Computed values

cubic ZrO2 (111) deposited on 4H SiC (0001)A
functional: r2SCAN+rVV10 with HSE06 band edges
valence band offset ΔEv (positive if lower in SiC): -1.13 eV
conduction band offset ΔEc (positive if lower in SiC): 0.72 eV

intermetallic SrAg2Ga in R-3m, under uniaxial strain of +0.8% in the [1-100] direction
functional: r2SCAN meta-GGA
remark: without LO-TO splitting
highest-frequency Γ mode without LO–TO splitting: 167 1/cm

scandium chromium hydride Sc2CrH6 in Fm-3m
functional: r2SCAN meta-GGA
remark: doubtful
hole effective mass (harmonic mean over directions): 3.237 m0

Ca3Ir2Ge2 in Pbcm
functional: r2SCAN meta-GGA
Fermi-level density of states: 0.32 per eV per atom

intermetallic BaMg2Ag4 in I4/mmm, (101) surface plane, outermost layer half a layer of Ba, subsurface Mg
functional: r2SCAN meta-GGA
surface formation energy: 0.8 J/m²

lanthanum palladium antimonide LaPdSb in F-43m
functional: HSE06 hybrid DFT
computed Eg: 0.6 eV

Ba3Ag2In4 in C2/m
functional: r2SCAN meta-GGA
closest Ag–In contact distance: 2.94 Å
nearest-neighbour spacing d(In–In): 3.01 Å
closest Ba–In contact distance: 3.44 Å
closest Ba–Ag contact distance: 3.49 Å

La2B8O15 in P2/c
functional: r2SCAN meta-GGA
La 5d electron count per atom (filled states): 1.0
mean energy of the filled lanthanum 5d states measured from the valence band edge: -2.82 eV
La 4f electron count per atom (filled states): 0.2
mean energy of the filled lanthanum 4f states measured from the valence band edge: -1.79 eV
B 2p electron count per atom (filled states): 1.1
mean energy of the filled boron 2p states measured from the valence band edge: -6.06 eV